First-principles data

Q: What does DFT-LDA give for ordered In<sub>0.75</sub>Al<sub>0.25</sub>As<sub>0.75</sub>Sb<sub>0.25</sub> [Pmm2, #25]?
A: The conventional cell volume is 220.3 Å³ and the number of atoms in the cell is 8.

Q: What does r2SCAN-L give for Ge<sub>2</sub>PtTi<sub>6</sub> [P-62m, #189]?
A: The conventional cell volume is 148.4 Å³, the number of atoms in the cell is 9 and the volume per atom is 16.49 Å³.

Q: What does DFT (r2SCAN) give for ScZnZr<sub>4</sub> [C2/c, #15]?
A: The conventional cell volume is 521.3 Å³, the number of atoms in the cell is 24 and the volume per atom is 21.72 Å³.

Q: What does r2SCAN+U+rVV10 give for BaI<sub>6</sub>MnNa<sub>2</sub> [R3, #146]?
A: The conventional cell volume (hexagonal axes, 30 atoms) is 1174 Å³ and the volume per atom is 39.14 Å³.

Task: estimate the PET-OMat-S (machine-learned potential) result for Al<sub>2</sub>CaGe<sub>2</sub> [P-3m1, #164].
Answer: conventional cell volume 109.7 Å³, number of atoms in the cell 5 and volume per atom 21.93 Å³

Task: estimate the BEEF-vdW result for Nb4Ru5Pt [C2/m].
Answer: conventional cell volume (Z = 2) 316.9 Å³

Task: estimate the PBE+D3(BJ) result for C<sub>7</sub>Si [P-43m, #215].
Answer: conventional cell volume 54.56 Å³ and number of formula units Z 1

Task: estimate the optB86b-vdW result for BiTh [P4/nmm, #129].
Answer: conventional cell volume (4 atoms) 133.2 Å³ and volume per atom 33.30 Å³

Q: What does HSEsol give for ZrIn2Ga [I4/mmm]?
A: The conventional cell volume (8 atoms) is 159.9 Å³.

Task: estimate the hybrid DFT (HSE06) result for MgPd<sub>5</sub>Sn [P4/mmm, #123].
Answer: conventional cell volume 118.6 Å³, number of atoms in the cell 7 and volume per atom 16.94 Å³

Task: estimate the MACE-MPA-0 (machine-learned potential) result for HfO<sub>4</sub>Zr [Pmc2<sub>1</sub>, #26].
Answer: conventional cell volume 146.4 Å³ and number of formula units Z 2

Q: What does r2SCAN+U give for Cl<sub>6</sub>CrNa<sub>2</sub> [P2<sub>1</sub>/c, #14]?
A: The conventional cell volume (Z = 2) is 415.8 Å³ and the volume per atom is 23.10 Å³.

Task: estimate the r2SCAN+U result for Al<sub>2</sub>MgO<sub>6</sub>Ti [R3, #146].
Answer: conventional cell volume (hexagonal axes) 279.3 Å³ and number of formula units Z 3

Q: What does r2SCAN+rVV10 give for TiAgAl [P63/mmc]?
A: The conventional cell volume (6 atoms) is 97.98 Å³ and the volume per atom is 16.33 Å³.

Q: What does HSE06+D3(BJ) give for Sc2S2Se [R-3m]?
A: The conventional cell volume (hexagonal axes, 15 atoms) is 318.9 Å³ and the volume per atom is 21.26 Å³.

Task: estimate the DFT (PBEsol) result for Al<sub>4</sub>Bi<sub>2</sub>LaO<sub>12</sub>Sc [P-42m, #111].
Answer: conventional cell volume 208.2 Å³ and number of atoms in the cell 20

Task: estimate the DFT (r2SCAN) result for N<sub>4</sub>ScTi<sub>4</sub> [I4/m, #87].
Answer: conventional cell volume (Z = 2) 196.7 Å³

Q: What does DFT (r2SCAN) give for AlLiO<sub>6</sub>Pt<sub>2</sub> [R3, #146]?
A: The conventional cell volume (hexagonal axes) is 300.9 Å³ and the number of formula units Z is 3.

Task: estimate the r2SCAN+rVV10 result for Cs<sub>3</sub>LaNd<sub>2</sub>Se<sub>6</sub> [C2/m, #12].
Answer: conventional cell volume 832.3 Å³, number of atoms in the cell 24 and volume per atom 34.68 Å³

Task: estimate the DFT (PBEsol) result for InMnSn [P4/nmm].
Answer: conventional cell volume 120.6 Å³, number of formula units Z 2 and volume per atom 20.10 Å³

Q: What does r2SCAN+rVV10 give for Bi2MgNb2O9 [I4/mmm]?
A: The conventional cell volume is 362.0 Å³ and the number of atoms in the cell is 28.

Q: What does DFT (r2SCAN) give for Ca<sub>3</sub>MoN<sub>8</sub>Ta<sub>3</sub> [R-3m, #166]?
A: The conventional cell volume (hexagonal axes, 45 atoms) is 564.3 Å³.

Task: estimate the r2SCAN+U result for AlO<sub>8</sub>Ti<sub>3</sub> [P-4m2, #115].
Answer: conventional cell volume 133.8 Å³, number of atoms in the cell 12 and volume per atom 11.15 Å³

Task: estimate the PET-MAD-S 1.6+D3(BJ) (machine-learned potential) result for SSeW [R3m, #160].
Answer: conventional cell volume (hexagonal axes) 171.6 Å³, number of atoms in the cell 9 and volume per atom 19.07 Å³

Q: What does PET-OMAD-S (machine-learned potential) give for BaHfO<sub>6</sub>SnSr [Pmmm, #47]?
A: The conventional cell volume (10 atoms) is 138.5 Å³.

Q: What does r2SCAN+rVV10 give for ordered GeSe<sub>0.5</sub>S<sub>0.5</sub> [P2<sub>1</sub>/m, #11]?
A: The conventional cell volume (8 atoms) is 201.7 Å³.

Task: estimate the GFN1-xTB (tight binding) result for In3GaN4 [Pm].
Answer: conventional cell volume 128.8 Å³, number of formula units Z 1 and volume per atom 16.11 Å³

Task: estimate the PET-OMAD-S (machine-learned potential) result for Ca<sub>2</sub>PbSe<sub>3</sub>SrTe [Pm, #6].
Answer: conventional cell volume (8 atoms) 230.0 Å³

Q: What does DFT (r2SCAN) give for Ba<sub>2</sub>MnO<sub>6</sub>Zr [Fm-3m, #225] (remark: not the ground state)?
A: The conventional cell volume (40 atoms) is 526.5 Å³ and the volume per atom is 13.16 Å³.

Q: What does DFT (r2SCAN) give for N<sub>4</sub>NaScZr<sub>2</sub> [R-3m, #166]?
A: The conventional cell volume (hexagonal axes) is 301.0 Å³ and the number of atoms in the cell is 24.

Q: What does rVV10 give for hexagonal graphite (C)?
A: The conventional cell volume is 35.59 Å³ and the number of atoms in the cell is 4.

Task: estimate the revPBE result for Ag<sub>2</sub>Y [I4/mmm, #139].
Answer: conventional cell volume 133.9 Å³ and number of atoms in the cell 6